{"compound": "rhombohedral ordered Mg₀.₂Cd₀.₈Se", "space_group": "R3m", "method": "PBEsol", "calculated band gap Eg [eV]": 0.7}
{"compound": "CdGd3O", "space_group": "R-3m", "system": "-1% uniaxial strain along [0001]", "method": "HSE06", "calculated band gap Eg [eV]": 0.0}
{"compound": "monoclinic ordered In₀.₇₅Al₀.₂₅N", "space_group": "Cm", "method": "r2SCAN", "calculated band gap Eg [eV]": 0.7}
{"compound": "cubic Ca₂PdAu", "space_group": "Fm3̄m", "method": "revTPSS", "calculated band gap Eg [eV]": 0.0}
{"compound": "tetragonal C₈H₈Br₂CoN₄", "space_group": "I4₁22", "method": "HSE06", "calculated band gap Eg [eV]": 3.6}
{"compound": "Mo₀.₂₅Al₀.₇₅N", "space_group": "P6₃mc", "system": "random substitutional alloy", "method": "HSE06", "calculated band gap Eg [eV]": 1.1}
{"compound": "orthorhombic Nd₂Co₂Al", "space_group": "Immm", "method": "PBEsol", "remark": "4f levels left out", "calculated band gap Eg [eV]": 0.0}
{"compound": "Sn₀.₂₅Zr₀.₇₅O₂", "space_group": "P2₁/c", "system": "random substitutional alloy", "method": "HSE06", "calculated band gap Eg [eV]": 5.0}